{"compound": "Ag6AuIn", "space_group": "#123", "method": "r²SCAN", "free-carrier plasma energy without interband screening [eV]": 7.72, "lowest principal unscreened plasma frequency [eV]": 7.56, "−ε1/ε2 at 633 nm": 3.2, "solar absorptivity of the opaque material [%]": 13, "luminous transmittance of a 10 nm thick film [%]": 42, "hyperbolic bandwidth [eV]": 0.00}
{"compound": "6R-PbI2", "method": "r²SCAN+rVV10", "Pb root mean square displacement (1D RMSD) at 0 K [angstrom]": 0.045, "I root mean square displacement (1D RMSD) at 0 K [angstrom]": 0.050}
{"compound": "GaAlNSb", "space_group": "#9", "system": "(010) surface plane, t_film = 7.5 Å", "method": "LDA", "E_vac − E_VBM [eV]": 4.7}
{"compound": "LaAu4Zn", "space_group": "F-43m", "method": "r²SCAN", "remark": "without LO-TO splitting", "highest optical phonon frequency at Γ [1/cm]": 202}
{"compound": "La2Au3Zn6", "space_group": "#157", "system": "Au_Zn⁰ defect (8-fold site), relative to the pure elements, supercell of 33 atoms", "method": "BEEF-vdW", "remark": "doubtful: it includes the strain energy of another functional's geometry", "defect formation energy [eV]": -0.3}
{"compound": "LiTi2Co2Rh4InSn2", "space_group": "I4/mmm", "method": "GGA-PBEsol", "maximum local magnetic moment [μ_B]": 0.95, "μ0M [T]": 0.13, "magnitude of the spin polarisation P at the Fermi energy [%]": 20, "energy gain of the FM state over the most stable alternative spin configuration [meV per magnetic atom]": 24}
{"compound": "hexagonal perovskite RbMgH3", "system": "p-type carriers", "method": "r²SCAN + spin-orbit coupling", "thermoelectric power (TEP) at 900 K with doping of 1e+18 per cubic centimetre [μV K⁻¹]": 724, "thermoelectric power (TEP) at 900 K with doping of 1e+19 per cubic centimetre [μV K⁻¹]": 526, "thermoelectric power (TEP) at 900 K with doping of 1e+20 per cubic centimetre [μV K⁻¹]": 329, "thermoelectric power (TEP) at 900 K with doping of 1e+21 per cubic centimetre [μV K⁻¹]": 140}
{"compound": "Zr3AlS", "space_group": "Cmcm", "system": "neutral S interstitial, 30-atom cell", "method": "r²SCAN", "electronic DOS in a window of about ±0.4 eV centered on the Fermi energy [states/eV per atom]": 0.535}